[r²SCAN] CdMg2Se3 [Cc]: maximum directional lattice thermal conductivity at room temperature from the Boltzmann transport equation with r2SCAN = 6.39 W/(m·K)
[r²SCAN] Si4Ti2W3 [P2_1/c]: average Bader charge of Ti = 1.36 e, average Bader charge of W = 0.07 e, average Bader charge of Si = -0.74 e
[r²SCAN] BrLi10N3 [P-6m2]: N 2p orbital occupancy per atom = 4.9, nitrogen 2p band centre (filled states only, valence band top at zero) = -0.76 eV, Br 4p orbital occupancy per atom = 5.6, bromine 4p band centre (filled states only, valence band top at zero) = -4.09 eV
[r2SCAN+rVV10] orthorhombic FeAl6 (100)/orthorhombic Pt2Ge3 (100): work per unit area to separate the interface into two free surfaces = 3.13 J m⁻², d_min (film–substrate) = 2.40 angstrom, contact potential = -0.72 eV
[r²SCAN] Ga3PtSr [Cmcm]: average Bader charge of Sr = 1.39 e, average Bader charge of Pt = -1.36 e, average Bader charge of Ga = -0.01 e
[r2SCAN+rVV10] BF4NO [P2_12_12_1], (211) face: γ_surf = 0.3 J m⁻²
[r2SCAN+U] As2Ba2CoO8 [P-1], at a temperature of 600 K: third- to second-order force ratio F_3/F_2 in percent at classical thermal displacements = 22, percentage contribution of four-phonon processes to the scattering of heat-carrying phonons = 19, coherences' conductivity κ_C as a percentage of total lattice thermal conductivity = 30
[r2SCAN+rVV10] SeTe2 [P6_3/mmc]: V/N = 28 Å3/atom
[r²SCAN] Al4NiPtY2 [Amm2]: volume-specific absorption cross-section σ_abs/V of a small sphere in H₂O (400–700 nm) = 17 μm²/μm³, volume-specific absorption cross-section σ_abs/V of a small sphere in H₂O (700–1350 nm) = 5.0 μm²/μm³
[r²SCAN] Co2In3Sn2Zr4 [P2/m]: Zr 4d orbital occupancy per atom = 3.2, centre of gravity of the occupied Zr 4d states with respect to the Fermi energy = -2.25 eV, Co 3d orbital occupancy per atom = 7.8, centre of gravity of the occupied Co 3d states with respect to the Fermi energy = -2.34 eV, In 5s orbital occupancy per atom = 1.1, centre of gravity of the occupied In 5s states with respect to the Fermi energy = -6.03 eV
[r²SCAN] B8Fe3Nb7 [P6/mmm]: density of states at the Fermi level = 0.26 per eV per atom
[GGA-PBEsol] rock-salt EuTe [Fm-3m]: magnetic moment = 3.5 μ_B/atom